amorphous Si60Ta34Al6 oxynitride with 10% N; a learned potential; density: 3.977 g/cm^3; number density of atoms: 64.843 atoms/nm³; average cation CN: 4.357
Ag$_2$V$_2$O$_7$ [C2/c, no. 15]; DFT-r2SCAN; b-axis electron effective mass: 0.71 m_0; electron effective mass m$_e$* at 11° from the (001) normal: 3.0 m_0; electron m* at 11° relative to the a axis: 12 m_0